Computed values

With DFT-PBEsol, we obtain for Cu3Au-type PdCu3 a unit-cell volume (4 atoms) of 48.89 Å³. With HISS, we obtain for NbPd2 [No. 69] a unit-cell volume of 187.9 Å³ and a number of formula units Z of 4. With r2SCAN+U, we obtain for AgCu3Ni4O12 [No. 204] a unit-cell volume (Z = 2) of 371.2 Å³ and a volume per atom of 9.280 Å³. Calculations on Bi3Sb3Se4Te5 [No. 8] with PBE+D3(BJ) yield a unit-cell volume of 907.8 Å³ and a number of formula units Z of 2.